Simulation summary

When rhombohedral RuNa2TeO6 (R3, No. 146) is calculated with r2SCAN with spin–orbit coupling, the magnetocrystalline anisotropy constant is -5.16 MJ/m³, the magnetocrystalline anisotropy (MCA) is -4.1 meV per magnetic atom and the spin magnetisation is 0.18 T.
We ran DFT-r2SCAN on tetragonal nickel indium phosphide Ni8In2P (P4/mmm, No. 123) and found that its C11 is 252 GPa, its C12 is 159 GPa, its C13 is 140 GPa, its C33 is 259 GPa, its C44 is 87.2 GPa and its C66 is 112 GPa.